Calculated properties

Formula, Symmetry, Case, Method, Remark, Result
MnMoP2, P63/mmc, "neutral Mo vacancy, 32-atom cell", r2SCAN, doubtful, "near-Fermi-level density of states (DOS, window half-width ≈ 0.4 eV) 0.484 states/eV per atom; spin polarization near the Fermi level -36.30 %; net spin magnetisation per cell 19.5 μB; largest local magnetic moment (spin contribution) 2.738 μB"
Zn2Pb2SbPAs2, P1, -, r2SCAN, -, "near-Fermi-level density of states (DOS, window half-width ≈ 0.4 eV) 0.109 states/eV per atom"
AlB2-type YB2, P6/mmm, "Na substituting for Y, 1 in 8", HSE06, -, "near-Fermi-level density of states (DOS, window half-width ≈ 0.4 eV) 0.185 states/eV per atom"
hexagonal BaAuGe, "P63/mmc, no. 194", -, TM, -, "near-Fermi-level density of states (DOS, window half-width ≈ 0.4 eV) 0.735 states/eV per atom"
L12 TiPd3, -, -, r2SCAN, "doubtful: the average over energy may be far from the value at the Fermi level itself, and can even change the other way", "near-Fermi-level density of states (DOS, window half-width ≈ 0.4 eV) 0.822 states/eV per atom"
tetragonal PdNi12Ag3, "P4/mmm, no. 123", -, PBEsol, -, "near-Fermi-level density of states (DOS, window half-width ≈ 0.4 eV) 1.542 states/eV per atom; spin polarization near the Fermi level -54.15 %; arithmetic mean of the Voigt and Reuss shear moduli 83.42 GPa; modulus of elasticity (Hill average) 219.5 GPa; C11 266.4 GPa; C12 164.1 GPa"
hexagonal Be2Hf, "P6/mmm, no. 191", "arsenic on the beryllium site (As_Be), 1-in-24 replacement", PBEsol, -, "near-Fermi-level density of states (DOS, window half-width ≈ 0.4 eV) 0.511 states/eV per atom"
orthorhombic Ca4Al3Si, "Pmm2, no. 25", -, SCAN+rVV10, -, "near-Fermi-level density of states (DOS, window half-width ≈ 0.4 eV) 0.552 states/eV per atom"
ZrTiTa2N4, Pmm2, "Pb substituting for Ti, 1 in 4", HSE12, -, "near-Fermi-level density of states (DOS, window half-width ≈ 0.4 eV) 0.217 states/eV per atom"
monoclinic La6PAs5, "C2/m, no. 12", sheared by +4.5% between the [001] and [010] axes, BEEF-vdW, -, "near-Fermi-level density of states (DOS, window half-width ≈ 0.4 eV) 0.136 states/eV per atom; energy relative to the unstrained structure 7.630 meV per atom; tangential stress 1.823 GPa"
monoclinic CoIr3Ni, "Cm, no. 8", -, PBEsol, -, "near-Fermi-level density of states (DOS, window half-width ≈ 0.4 eV) 1.269 states/eV per atom; spin polarization near the Fermi level -12.98 %; arithmetic mean of the Voigt and Reuss shear moduli 171.7 GPa; modulus of elasticity (Hill average) 436.0 GPa; maximum phonon frequency at Γ (simulation cell) 245.9 cm⁻¹; largest local magnetic moment (spin contribution) 1.008 μB"
orthorhombic Y3Pd3ZnCd2, "Amm2, no. 38", -, r2SCAN, -, "near-Fermi-level density of states (DOS, window half-width ≈ 0.4 eV) 0.639 states/eV per atom; ΔE_mix vs. P-62m YPdZn and P-62m YPdCd -3.203 meV per atom"